First-principles data

DFT (r2SCAN) predicts that tetragonal InAuCuPt [I-4m2] has an electrons per atom (filled shells, In 5s) of 1.2, a band centre from the Fermi level (filled shells, In 5s) of -6.83 eV, an electrons per atom (filled shells, In 5p) of 2.4 and a band centre from the Fermi level (filled shells, In 5p) of -4.45 eV.

DFT (r2SCAN) gives Zr2PdPtGa2 [P-6m2] an electrons per atom (filled shells, Zr 4d) of 3.0, a band centre from the Fermi level (filled shells, Zr 4d) of -2.49 eV, an electrons per atom (filled shells, Pd 4d) of 9.2, a band centre from the Fermi level (filled shells, Pd 4d) of -3.67 eV, an electrons per atom (filled shells, Pt 5d) of 8.9 and a band centre from the Fermi level (filled shells, Pt 5d) of -3.94 eV.

r²SCAN+rVV10 gives monoclinic C5H4Cl2Cu3N3 [P2_1/m] an electrons per atom (filled shells, Cu 3d) of 9.7, a band centre from the valence band top (filled shells, Cu 3d) of -1.38 eV, an electrons per atom (filled shells, C 2p) of 2.5, a band centre from the valence band top (filled shells, C 2p) of -6.19 eV, an electrons per atom (filled shells, N 2p) of 3.4 and a band centre from the valence band top (filled shells, N 2p) of -5.62 eV.

r²SCAN+U gives rhombohedral MnGeS3O12 [R3c] an electrons per atom (filled shells, Mn 3d) of 5.1, a band centre from the valence band top (filled shells, Mn 3d) of -1.54 eV, an electrons per atom (filled shells, Ge 4s) of 0.6, a band centre from the valence band top (filled shells, Ge 4s) of -11.45 eV, an electrons per atom (filled shells, Ge 4p) of 1.1 and a band centre from the valence band top (filled shells, Ge 4p) of -8.52 eV.

r²SCAN+U predicts that gadolinite (FeBe2Y2Si2O10) has an electrons per atom (filled shells, Y 4d) of 1.1, a band centre from the valence band top (filled shells, Y 4d) of -4.42 eV, an electrons per atom (filled shells, Fe 3d) of 6.2, a band centre from the valence band top (filled shells, Fe 3d) of -3.04 eV, an electrons per atom (filled shells, Si 3p) of 0.9 and a band centre from the valence band top (filled shells, Si 3p) of -6.00 eV.

DFT (r2SCAN) predicts that tetragonal Al8Pd4Sr [I4/mmm] has an electrons per atom (filled shells, Pd 4d) of 9.3, a band centre from the Fermi level (filled shells, Pd 4d) of -4.06 eV, an electrons per atom (filled shells, Al 3p) of 2.2 and a band centre from the Fermi level (filled shells, Al 3p) of -3.64 eV.

r²SCAN+rVV10 gives orthorhombic CuK2As [Cmcm] an electrons per atom (filled shells, As 4p) of 4.6 and a band centre from the valence band top (filled shells, As 4p) of -1.59 eV.

r²SCAN+U+rVV10 predicts that monoclinic CoU2F10·8H2O [P2_1/c] has an electrons per atom (filled shells, O 2p) of 5.0, a band centre from the valence band top (filled shells, O 2p) of -5.62 eV, an electrons per atom (filled shells, H 1s) of 0.3, a band centre from the valence band top (filled shells, H 1s) of -8.63 eV, an electrons per atom (filled shells, F 2p) of 5.5 and a band centre from the valence band top (filled shells, F 2p) of -5.07 eV.